{"compound": "Ca₂Ag₃Zn", "space_group": "Cm", "method": "r²SCAN", "mean Bader charge (Ca) [e]": 1.39, "mean Bader charge (Ag) [e]": -0.81, "mean Bader charge (Zn) [e]": -0.34}